Calculated properties

Within rVV10, C$_{23}$H$_{25}$NO$_{4}$ in P$\bar{1}$ (remark: doubtful: the cell isn't fully relaxed) is found to have a unit cell volume (Z = 2) of 976.5 Å³.